Calculations on Pt(SeO3)2 (Pa-3) with r2SCAN meta-GGA yield a ΔHf of -0.72 eV per atom.
Calculations on Sc2MnAuC (scandium manganese gold carbide) (P4/mmm, tetragonal) with HSE06 hybrid DFT (remark: not the ground state) yield a ΔHf of -0.61 eV per atom.
Calculations on the La-Ru-Zn compound La5Ru3Zn2 (I213, cubic) with r2SCAN meta-GGA yield a ΔHf of -0.39 eV per atom.
With r2SCAN+rVV10, we obtain for Cu2AgP2 (R-3m) a ΔHf of 0.09 eV per atom.
With r2SCAN-L, we obtain for Pb2HgSe2Te (P-3m1, trigonal) a ΔHf of -0.39 eV per atom.
With HSE06 hybrid DFT, we obtain for ordered Sn0.2Ge0.7Si0.1 (Imm2, orthorhombic) a ΔHf of 0.05 eV per atom.
Calculations on RbDyO2 (P63/mmc) with HSE06 hybrid DFT yield a ΔHf of -2.77 eV per atom.
Calculations on Ga2Te3Se2 (C2/m, monoclinic) with rVV10 yield a ΔHf of -0.27 eV per atom.
With r2SCAN meta-GGA, we obtain for LiAcPu2N4 (Cmcm) a ΔHf of -1.37 eV per atom.
With r2SCAN meta-GGA, we obtain for Ti3TaGa2C2 (titanium tantalum gallium carbide) (P3m1, trigonal) a ΔHf of -0.84 eV per atom.
Calculations on BiReO4 (C2/c) with r2SCAN meta-GGA yield a ΔHf of -1.52 eV per atom.
With r2SCAN meta-GGA, we obtain for the Li-Ni-Au compound LiNiAu6 (Pmmm, orthorhombic) a ΔHf of -0.12 eV per atom.
Calculations on CaYCu3 (Cmcm) with r2SCAN meta-GGA yield a ΔHf of -0.16 eV per atom.
Calculations on Ni3FeS4 (nickel iron sulfide) (I-42m, tetragonal) with HSE06 hybrid DFT (remark: doubtful: it includes the strain energy of another functional's geometry) yield a ΔHf of -0.09 eV per atom.
With DFT-LDA, we obtain for HfSi2GeO8 (Cmm2, orthorhombic) a ΔHf of -2.96 eV per atom.
Calculations on TaNb3Co4 (I4mm) with DFT-LDA (remark: doubtful: it includes the strain energy of another functional's geometry) yield a ΔHf of -0.07 eV per atom.
Calculations on ordered BiSbSe1.5Te1.5 (P2/m, monoclinic) with rVV10 yield a ΔHf of -0.22 eV per atom.
Calculations on Ti3Al2O (titanium aluminum oxide) (P4132, cubic) with r2SCAN meta-GGA yield a ΔHf of -1.28 eV per atom.
Calculations on ordered Mg0.5Hg0.5BeTe2 (P-42m, tetragonal) with DFT (PBEsol) yield a ΔHf of -0.36 eV per atom.
With r2SCAN+rVV10, we obtain for TeO2 (Pnma) a ΔHf of -1.05 eV per atom. In the lab, TeO2 (P41212) shows a formation enthalpy of -77.3 kcal/mol (298 K).
With PET-MAD-S 1.6 (machine-learned potential), we obtain for MoRu5Al4 (P4/mmm) a ΔHf of -0.58 eV per atom.
Calculations on Ca2RuIrO6 (calcium ruthenium iridium oxide) (C2/m, monoclinic) with r2SCAN meta-GGA yield a ΔHf of -1.98 eV per atom.
With PET-OMat-S (machine-learned potential), we obtain for copper aluminum selenide (P42/m, tetragonal) a ΔHf of -0.55 eV per atom.
With r2SCAN meta-GGA, we obtain for Lu3BiSn4O14 (lutetium bismuth tin oxide) (R-3m, rhombohedral) a ΔHf of -2.50 eV per atom.